Calculated properties

r2SCAN predicts that La₂Rh₄GaAs₃ (P4̄m2) has a N_4p(EF) of As in states/(eV·As atom) of 0.37.
r2SCAN gives AuS (C2/c) a N_5d(EF) of Au in states/(eV·Au atom) of 0.16 and a N_3p(EF) of S in states/(eV·S atom) of 0.32.
r2SCAN gives Cu₆OF₁₁ (P1) a N_3d(EF) of Cu in states/(eV·Cu atom) of 0.12, a N_2p(EF) of O in states/(eV·O atom) of 0.11 and a N_2p(EF) of F in states/(eV·F atom) of 0.020.
r2SCAN predicts that MgZrPdAu (F4̄3m) has a N_4d(EF) of Zr in states/(eV·Zr atom) of 1.34, a N_4d(EF) of Pd in states/(eV·Pd atom) of 0.27 and a N_5d(EF) of Au in states/(eV·Au atom) of 0.13.